{"compound": "In0.1875Al0.8125As/Ge0.875Sn0.125 on Ge(110)", "method": "HSE06+SOC", "remark": "this method failed a lab check: barrier for electrons", "electron barrier from the first layer into the second [eV]": -0.272}
{"compound": "YMoB4", "space_group": "Pbam", "method": "r2SCAN meta-GGA", "hole mass (along c) [m_e]": 0.23, "hole mass (along a) [m_e]": 0.68, "hole mass (along b) [m_e]": 2.2}
{"compound": "CdRu₂Al₃", "space_group": "P4/mmm, no. 123", "method": "r2SCAN meta-GGA", "lowest optical phonon at the zone centre (negative if imaginary) [cm⁻¹]": 72.09}
{"compound": "Ag₂ZnGeS₂Se₂", "space_group": "Fmm2, no. 42", "method": "r²SCAN0", "volume [Å³ per atom]": 23.0}
{"compound": "Sn3AsTeS", "space_group": "P21/m", "method": "HSE06 hybrid DFT", "calculated band gap with spin-orbit coupling [eV]": 0.00}
{"compound": "4H-SiC", "space_group": "P63mc", "system": "Cl on C's site next to P on C's site", "method": "r2SCAN meta-GGA", "remark": "at or just beyond a band edge in HSE06", "transition level above valence band (-1/-2) [eV]": 2.82}
{"compound": "In8P5As3", "space_group": "Cm", "system": "Fe substituting for In (site 5 of 6), 1 in 16", "method": "GW (G₀W₀@r²SCAN)", "remark": "doubtful: the step to a band edge, which was taken from another method's bands, may not hold here", "calculated widest gap near the Fermi level [eV]": 0.740, "calculated gap between filled and empty levels [eV]": 0.740}
{"compound": "hexagonal CrSb (0001)/hexagonal C (0001) junction", "method": "r²SCAN+rVV10", "work of separation [J/m²]": 0.706, "shortest distance across [Å]": 2.63, "contact potential [eV]": -0.974}
{"compound": "Hf₃TiW₄As₈", "space_group": "Cm, no. 8", "method": "DFT (PBEsol)", "volume [Å³ per atom]": 17.3}
{"compound": "KRh₂O₄", "space_group": "Pmmn, no. 59", "system": "(010)-oriented surface", "method": "RPBE", "adsorption energy of O by RPBE [eV]": 3.13}
{"compound": "bixbyite indium sesquioxide", "system": "Ge–Si complex (GeIn–SiIn)", "method": "HSE06 hybrid DFT", "net spin moment (charge +2) [μB]": 0}
{"compound": "amorphous Ge46As18Se36", "method": "r²SCAN+rVV10", "remark": "a learned potential made the glass; this method failed its lab check; its conductivities tend to be low", "Allen-Feldman thermal conductivity (100 K) [W/(m K)]": 0.178, "Allen-Feldman thermal conductivity (150 K) [W/(m K)]": 0.192, "Allen-Feldman thermal conductivity (200 K) [W/(m K)]": 0.198, "Allen-Feldman thermal conductivity (250 K) [W/(m K)]": 0.201, "Allen-Feldman thermal conductivity (400 K) [W/(m K)]": 0.204, "Allen-Feldman thermal conductivity (500 K) [W/(m K)]": 0.205}
{"compound": "NaLi₂Rh₃S₆", "space_group": "R3̄, no. 148", "method": "TPSS", "remark": "doubtful: it includes the strain energy of another functional's geometry", "energy of formation [eV per atom]": -0.77}
{"compound": "BaSn₂F₆", "space_group": "C2/c, no. 15", "method": "r2SCAN meta-GGA", "bulk over shear modulus": 2.31, "longitudinal sound speed [km/s]": 2.87, "transverse sound speed [km/s]": 1.50, "mean sound speed [km/s]": 1.68, "Debye temperature [K]": 190, "minimum lattice thermal conductivity [W/(m K)]": 0.47}
{"compound": "MnFeZnAl₃", "space_group": "I4/mmm, no. 139", "method": "DFT (PBEsol)", "elastic constant C13 [GPa]": 110.9, "elastic constant C33 [GPa]": 160.5, "elastic constant C44 [GPa]": 113.8, "largest spin moment on one atom [μB]": 1.290, "Poisson's ratio (Hill average)": 0.289, "longitudinal speed of sound in a polycrystal [km/s]": 6.380}
{"compound": "iron diantimonide (FeSb₂)", "space_group": "I4/mcm, no. 140", "method": "SCAN", "density of states within about 0.2 eV of the Fermi level [states/eV per atom]": 0.478, "spin polarisation near the Fermi level [%]": -26.60, "largest spin moment on one atom [μB]": 2.767}
{"compound": "Ac₃AlS₆", "space_group": "Cmc2₁, no. 36", "method": "r²SCAN+rVV10", "energy above hull [meV/atom]": 23, "cohesive energy [eV/atom]": 5.62, "density [g/cm³]": 5.30, "formation energy with spin-orbit coupling [eV/atom]": -2.247}
{"compound": "laurionite-type lead iodide hydroxide", "method": "r2SCAN meta-GGA", "mean Bader basin volume (Pb) [Å³]": 24.7, "mean Bader basin volume (O) [Å³]": 15.3, "mean Bader basin volume (H) [Å³]": 2.9, "mean Bader basin volume (I) [Å³]": 45.5}
{"compound": "Pb4ZrTi3O12", "space_group": "I4mm", "method": "HSE06 hybrid DFT", "calculated band gap [eV]": 3.33}
{"compound": "LaY6Al2", "space_group": "C2/m", "method": "r2SCAN meta-GGA", "nearest neighbours (Y–Al) [Å]": 3.09, "nearest neighbours (La–Al) [Å]": 3.31}
{"compound": "pyrite-type silicon diarsenide", "method": "HSE06+SOC", "undoped conductivity over relaxation time (300 K) [×10¹⁸ per Ω m s]": 190, "undoped conductivity over relaxation time (600 K) [×10¹⁸ per Ω m s]": 190, "undoped conductivity over relaxation time (900 K) [×10¹⁸ per Ω m s]": 190}
{"compound": "VNiB", "space_group": "Cmcm, no. 63", "method": "r2SCAN meta-GGA", "states at the Fermi level [per eV per atom]": 0.61}
{"compound": "AlBN₂", "space_group": "Pmc2₁, no. 26", "system": "-2.4% biaxial strain in the (100) plane", "method": "r2SCAN meta-GGA", "energy relative to the unstrained cell [meV/atom]": 20.96, "mean in-plane stress, positive in tension [GPa]": -17.34}
{"compound": "Co₃Ni₅", "space_group": "I4̄m2, no. 119", "method": "DFT-LDA", "density of states within about 0.2 eV of the Fermi level [states/eV per atom]": 1.255, "spin polarisation near the Fermi level [%]": -75.06, "largest spin moment on one atom [μB]": 1.619}